Calculated properties

* RhRuCaP2 (I-4m2): DFT (r2SCAN) average Bader charge of Ca 1.40 e, average Bader charge of Ru -0.17 e, average Bader charge of Rh -0.36 e, average Bader charge of P -0.44 e
* Zn3Co6Si2Ge (Cmmm), +2% (001) biaxial strain, out-of-plane dimension fixed: SevenNet-0 (machine-learned potential) lowest zone-center optical phonon frequency (negative if imaginary) 70.56 1/cm